[SevenNet-l3i5 (machine-learned potential)] CrHfF6 (No. 225): cell volume (Z = 4) = 563.2 Å³
[r2SCAN] HfCo6Ge3Si3 (P-6m2): volume of the unit cell = 158.9 Å³, number of formula units Z = 1
[r2SCAN] calcium hafnium oxide (CaHfO3) (No. 148): unit cell volume (hexagonal axes) = 404.8 Å³, number of atoms in the cell = 30
[PET-OMAD-S (machine-learned potential)] D022 TaNi3 (I4/mmm): volume of the conventional unit cell = 95.18 Å³, number of atoms in the cell = 8, volume per atom = 11.90 Å³
[EAM (force field)] B2 TiAu (No. 221): unit cell volume = 36.14 Å³, number of atoms in the cell = 2
[r2SCAN+D4] lanthanum(III) bromide (LaBr3) (No. 194): unit cell volume (8 atoms) = 330.6 Å³
[r2SCAN] Pd3Be16Zn5 (No. 215): cell volume V = 234.2 Å³, number of atoms in the cell = 24
[HSE06] Li2BaSrBi2 (No. 164): unit cell volume = 187.6 Å³, number of atoms in the cell = 6
[LDA] Pt2ZnGa2 (No. 164): volume of the unit cell = 78.33 Å³, number of atoms in the cell = 5
[vdW-DF-cx] K2Mn(SO4)2·2H2O (P-1): conventional cell volume (38 atoms) = 451.4 Å³
[BEEF-vdW] Co3Al2Si (No. 123): conventional cell volume = 68.15 Å³, number of atoms in the cell = 6
[PBE] Sb3B5As8 (Pm): conventional cell volume (Z = 1) = 343.6 Å³
[PBEsol] Li2AgAl (F-43m): cell volume V (Z = 4) = 241.6 Å³, volume per atom = 15.10 Å³
[optB88-vdW] GeC5 (No. 156): unit-cell volume (6 atoms) = 47.43 Å³
[MEAM (force field)] Fe3Co2Mn (No. 164): unit-cell volume (Z = 1) = 70.25 Å³
[LDA] InGaAl2N3As (No. 6): volume of the conventional unit cell (8 atoms) = 111.7 Å³, volume per atom = 13.96 Å³